Task: estimate the hybrid DFT (HSE06) result for a (11-20)-cut slab of BaYZn2Ge2 (film thickness ~8 Å, plane indexed on the ordered lattice).
Answer: WF 3.27 eV

Q: What does DFT (r2SCAN) give for cubic V6GaSi(111) [Pm-3, no. 200] (outermost layer 3 V, subsurface Ga)?
A: The WF is 3.91 eV.

Task: estimate the DFT (r2SCAN) result for the (10-10) surface of TiW2AlC2 [P63/mmc] (ending in 0.5 Al (out of TiAl) over W (out of WC), C (out of WC), TiAl0.5 (out of TiAl) and WC).
Answer: WF 4.01 eV

Task: estimate the DFT (PBEsol) result for the (211) surface of Y2NiRh [Fm-3m] (no spin).
Answer: WF 3.14 eV

Q: What does DFT (r2SCAN) give for tetragonal Ti6In2N(101) [I4/mmm, no. 139] (outermost layer Ti, subsurface Ti2In)?
A: The WF is 4.18 eV.

Q: What does DFT (r2SCAN) give for hexagonal Y3Mg3PtZn2(11-20) [P-62m, no. 189] (outermost layer Mg, subsurface 2 Y)?
A: The WF is 3.12 eV.

Task: estimate the DFT (r2SCAN) result for tetragonal Ta5Ga2N(110) [I4/mmm, no. 139].
Answer: WF 3.85 eV

Task: estimate the DFT (r2SCAN) result for hexagonal BaLaPd4Sn2(10-10) [P-6m2, no. 187] (outermost layer half a layer of BaPd2, subsurface 2 Sn).
Answer: WF 3.35 eV

Task: estimate the DFT (PBEsol) result for the (010) surface of WMo2Ge6 [Immm] (8.2 Å film).
Answer: WF 4.50 eV

Task: estimate the DFT (r2SCAN) result for cubic HfFeRhGa(100) [F-43m, no. 216] (outermost layer HfGa, subsurface FeRh).
Answer: WF 3.74 eV

Q: What does HISS give for orthorhombic Sc5PS4(010) [Immm, no. 71] (10.3 Å thick film)?
A: The WF is 2.53 eV.

Q: What does r2SCAN+rVV10 give for the (10-2) surface of SrSb2 [P21/m] (ending in Sb over SrSb)?
A: The WF is 3.44 eV.

Task: estimate the DFT (r2SCAN) result for tetragonal Zr3Al2(001) [P4_2/mnm, no. 136] (outermost layer Al, subsurface Zr).
Answer: WF 3.70 eV

Q: What does DFT (r2SCAN) give for tetragonal Rh4Zn3Sb(100) [I4/mmm, no. 139] (10.8 Å thick film)?
A: The WF is 4.72 eV.

Task: estimate the DFT (r2SCAN) result for hexagonal Ni(10-11) [P6_3/mmc, no. 194] (outermost layer half a layer of Ni, subsurface Ni and Ni).
Answer: WF 4.72 eV
Experiment gives Ni (fcc, Fm-3m) a work function of 5.15 eV.

Task: estimate the DFT (r2SCAN) result for the (10-1) surface of Fe5O7 [C2/m] (ending in half a plane of FeO over FeO and O).
Answer: WF 5.59 eV